Calculated properties

Crystal; Symmetry; Theory; Result
AlNaK2O3; No. 12; DFT (r2SCAN); "volume of the unit cell 440.7 Å³; number of formula units Z 4; volume per atom 15.74 Å³"
ReCs2Cl4F2; No. 12; r²SCAN+rVV10; "volume of the unit cell (18 atoms) 467.5 Å³; volume per atom 25.97 Å³"
NiRhIr; Imm2; DFT (r2SCAN); "volume of the unit cell (6 atoms) 77.22 Å³; volume per atom 12.87 Å³"
AuScSi; No. 189; DFT (r2SCAN); "volume of the unit cell 156.3 Å³; number of formula units Z 3"
lead titanate (PbTiO3); No. 54; DFT (r2SCAN); "volume of the unit cell (20 atoms) 310.0 Å³; volume per atom 15.50 Å³"
Zr4Cu3In; P4/mmm; DFT (PBEsol); "volume of the unit cell 141.9 Å³; number of formula units Z 1"
fluorite-type mercuric fluoride; -; r²SCAN0; "volume of the unit cell 167.2 Å³; number of formula units Z 4"
ZnAuPdSc; No. 216; DFT (PBEsol); "volume of the unit cell 258.8 Å³; number of formula units Z 4"
Nb5CN4; No. 166; DFT (r2SCAN); "volume of the unit cell (hexagonal axes, Z = 3) 326.1 Å³; volume per atom 10.87 Å³"
beta-lead dioxide; No. 136; WC; volume of the unit cell (Z = 2) 84.66 Å³
NdC4SeF; No. 1; r²SCAN+rVV10; "volume of the unit cell 304.7 Å³; number of atoms in the cell 21"
InCa2; No. 62; DFT (PBEsol); "volume of the unit cell 370.4 Å³; number of atoms in the cell 12"